DFT results

dicesium hexachloroiridate (Cs₂IrCl₆) (Fm3̄m, cubic), (1 1 0) face, 2 Cl termination above Cs₂IrCl₂, from the bulk band edges / HSE / surface IP 7.1 eV
Mg(H₂SO₄)₂(HSO₄)₂(0 0 1) surface (P2₁/c, monoclinic), O termination above HO (out of HO₂), H (out of HO₂), O, O, a half layer of S, HO, 2 O (out of HO₂), O (out of HO₂) and Mg, from the bulk band edges / HSE / surface IP 9.5 eV